Calculated properties

DFT-HSE06 predicts that InCl in Fm-3m has a hole mass (harmonic mean over directions) of 0.365 m_e.
r²SCAN+D3(BJ) predicts that C2N2Se3 in Pnma (P = 2 GPa) (remark: doubtful) has a hole mass (harmonic mean over directions) of 1.173 m_e.
DFT (LDA) predicts that vacancy-ordered double perovskite Rb2SeBr6 (remark: doubtful) has a hole mass (harmonic mean over directions) of 1.133 m_e.
optB86b-vdW predicts that Zn3BaO4 in Cmmm (remark: doubtful: the gap is so narrow that the bands may be inverted) has a hole mass (harmonic mean over directions) of 0.835 m_e.
DFT-PBEsol gives Sr2HfPtO6 in C2/m (remark: doubtful) a hole mass (harmonic mean over directions) of 3.243 m_e.
DFT-r2SCAN gives AlCo2Ta2Sb in I-42d a hole mass (harmonic mean over directions) of 0.666 m_e.
DFT-PBEsol gives BaO3 in Aea2 a hole mass (harmonic mean over directions) of 2.299 m_e, a shear modulus (Hill average) of 17.95 GPa, a Young's modulus (Hill average) of 48.45 GPa, a Poisson's ratio (Hill average) of 0.350 and a longitudinal speed of sound in a polycrystal of 4.062 km/s.
AM05+U+SOC gives FeCaS2O8 in C2/m (remark: doubtful) a hole mass (harmonic mean over directions) of 8.508 m_e.
rVV10 gives YLuH2ClI3 in P3m1 (1 + 1 superlattice) a hole mass (harmonic mean over directions) of 1.343 m_e, a shear modulus (Hill average) of 16.90 GPa, a Young's modulus (Hill average) of 42.79 GPa, an elastic constant C11 of 89.84 GPa, an elastic constant C12 of 25.46 GPa and an elastic constant C13 of 9.71 GPa.
DFT-r2SCAN gives cubic perovskite ZrBaO3 ((110)-plane biaxial strain: -1%) (remark: doubtful) a hole mass (harmonic mean over directions) of 1.258 m_e.
SCAN+rVV10 gives Zn6Hg2S7Se in P3m1 a hole mass (harmonic mean over directions) of 0.518 m_e.
TASK gives half-Heusler BiRhZr a hole mass (harmonic mean over directions) of 0.290 m_e.
DFT-PBEsol predicts that Ba2HgO3 in C2/c (remark: doubtful) has a hole mass (harmonic mean over directions) of 2.077 m_e.
DFT-r2SCAN gives PtCs2F4Cl2 in I4/mmm a hole mass (harmonic mean over directions) of 2.467 m_e.
DFT (LDA) predicts that Zn2CdMgS3Se in Cm has a hole mass (harmonic mean over directions) of 0.392 m_e, a shear modulus (Hill average) of 24.53 GPa, a Young's modulus (Hill average) of 65.98 GPa, a highest zone-centre vibration of the computed cell of 357.7 cm⁻¹, an energy of mixing from Cd2Zn2S3Se and Mg2Zn2S3Se in the Cmm2 structure of -0.796 meV/atom and a Poisson's ratio (Hill average) of 0.345.
rVV10 gives C7H5P in Pc (remark: doubtful) a hole mass (harmonic mean over directions) of 2.526 m_e.
TASK predicts that HgSrCs2Cl6 in Fm-3m has a hole mass (harmonic mean over directions) of 1.059 m_e.
DFT-r2SCAN predicts that AlGaB2N4 in Pm has a hole mass (harmonic mean over directions) of 0.745 m_e.
DFT-r2SCAN predicts that AgCuLi2Sr2O4 in C2 has a hole mass (harmonic mean over directions) of 1.266 m_e and an energy of mixing from SrLiCuO2 and SrLiAgO2 in the P-4m2 structure of -15.21 meV/atom.
DFT (LDA) gives AtBr2F in Cmc21 a hole mass (harmonic mean over directions) of 1.264 m_e.
rVV10 gives C16H4Cl4N4 in P-1 (P = 1.5 GPa) (remark: doubtful) a hole mass (harmonic mean over directions) of 1.443 m_e.
DFT-r2SCAN gives Au2NaK3Sb2 in Pm a hole mass (harmonic mean over directions) of 1.002 m_e.
DFT-r2SCAN gives LiNaCl2 in I-42d a hole mass (harmonic mean over directions) of 1.825 m_e.
HISS gives BiHgCsF6 in P312 (remark: doubtful) a hole mass (harmonic mean over directions) of 4.904 m_e.